Simulation summary

compound	symmetry	theory	remark	result
26.6La2O3-49.4ZrO2-24.1HfO2 glass (mol%)	-	r²SCAN+rVV10	a learned potential made the glass	density 6.463 g/cm³; Young's modulus 107.231 GPa; mean coordination of the cations 6.526; mean bond length 2.278 Å; formation energy -3.715 eV/atom
NpSrTl2Se4	P2/m, no. 10	r²SCAN+rVV10	-	energy of formation -1.38 eV/atom